Computed values

We ran r2SCAN meta-GGA on AgScTe2O8 [Cmmm, #65] (at 600 K) and found that its median speed (heat carriers along the best direction) is 2.7 km/s and its median lifetime (heat carriers along the best direction) is 1.4 ps. When HfS2 [R-3m, #166] (at 300 K) is calculated with r2SCAN+rVV10, the median speed (heat carriers along the worst direction) is 1.4 km/s and the median lifetime (heat carriers along the worst direction) is 51 ps. We ran r2SCAN+rVV10 on AuS [C2/m, #12] (at 300 K) and found that its median speed (heat carriers along the worst direction) is 0.72 km/s and its median lifetime (heat carriers along the worst direction) is 25 ps. When AgIrTeO6 [P-31c, #163] (at 600 K) is calculated with r2SCAN meta-GGA, the median speed (heat carriers along the worst direction) is 1.1 km/s and the median lifetime (heat carriers along the worst direction) is 6.1 ps.